Computed values

Task: estimate the r²SCAN result for Sr2H3I (P-3m1).
Answer: wavenumber of the most intense infrared band 474 cm-1, IR intensity of the most intense mode 6464 km/mol, total integrated IR intensity 10907 km/mol and largest ω_LO among the polar modes 1024 cm-1

Q: What does r²SCAN give for Ca5SrS6 (C2/m)?
A: The wavenumber of the most intense infrared band is 212 cm-1, the IR intensity of the most intense mode is 1309 km/mol, the total integrated IR intensity is 5155 km/mol and the largest ω_LO among the polar modes is 341 cm-1.

Task: estimate the r2SCAN+U and HSE06 result for MnSrTeO6 (P312).
Answer: wavenumber of the most intense infrared band 480 cm-1, IR intensity of the most intense mode 2884 km/mol, total integrated IR intensity 6152 km/mol and largest ω_LO among the polar modes 729 cm-1

Task: estimate the r2SCAN+U and HSE06 result for MnGa2TeO8 (Cmmm).
Answer: wavenumber of the most intense infrared band 451 cm-1, IR intensity of the most intense mode 3907 km/mol, total integrated IR intensity 11110 km/mol and largest ω_LO among the polar modes 825 cm-1

Task: estimate the r²SCAN result for scheelite-type sodium periodate.
Answer: wavenumber of the most intense infrared band 836 cm-1, IR intensity of the most intense mode 576 km/mol, total integrated IR intensity 1793 km/mol and largest ω_LO among the polar modes 873 cm-1

Task: estimate the r²SCAN result for ZnBeSi2P4 (I-4).
Answer: wavenumber of the most intense infrared band 534 cm-1, IR intensity of the most intense mode 1328 km/mol, total integrated IR intensity 2742 km/mol and largest ω_LO among the polar modes 575 cm-1

Q: What does r2SCAN+rVV10 and r2SCAN give for C11H10Cl2N4OZn (Fdd2)?
A: The wavenumber of the most intense infrared band is 3398 cm-1, the IR intensity of the most intense mode is 1819 km/mol, the total integrated IR intensity is 7728 km/mol and the largest ω_LO among the polar modes is 3412 cm-1.

Task: estimate the r2SCAN+U and HSE06 result for NaBaFe2F9 (P21/c).
Answer: wavenumber of the most intense infrared band 483 cm-1, IR intensity of the most intense mode 529 km/mol, total integrated IR intensity 3698 km/mol and largest ω_LO among the polar modes 602 cm-1

Task: estimate the r2SCAN+rVV10 and r2SCAN result for CaBaTe2 (R-3m).
Answer: wavenumber of the most intense infrared band 146 cm-1, IR intensity of the most intense mode 481 km/mol, total integrated IR intensity 823 km/mol and largest ω_LO among the polar modes 207 cm-1

Task: estimate the r²SCAN result for BaReH9 (P63/mmc).
Answer: wavenumber of the most intense infrared band 1866 cm-1, IR intensity of the most intense mode 1654 km/mol, total integrated IR intensity 5166 km/mol and largest ω_LO among the polar modes 2095 cm-1

Task: estimate the r2SCAN+rVV10 and r2SCAN result for TlSbO3 (P-31c).
Answer: wavenumber of the most intense infrared band 495 cm-1, IR intensity of the most intense mode 931 km/mol, total integrated IR intensity 3259 km/mol and largest ω_LO among the polar modes 663 cm-1